Simulation summary

Compound	Symmetry	System	Method	Result
BaPdS2	Cmcm	K on Ba's site	r2SCAN+rVV10 with HSE06 band edges	transition level above valence band (0/-1) 0.04 eV; transition level below conduction band (0/-1) 1.15 eV
SmHoBr3	C2/m, no. 12	-	r2SCAN+rVV10	electron density of states mass 3.3 m_e; effective density of conduction states at 300 K 1.5e+20 per cm³; distance to the next conduction band 0.04 eV; hole mass 3.0 m_e; hole density of states mass 6.3 m_e; effective density of valence states at 300 K 4e+20 per cm³